| compound | symmetry | theory | result |
|---|---|---|---|
| AgPtHf4 | P4/mmm | r2SCAN | unit cell volume (6 atoms) 119.5 Å³ |
| HgZn2PbSe2Te2 | Cm | PBEsol | unit cell volume (Z = 2) 459.9 Å³ |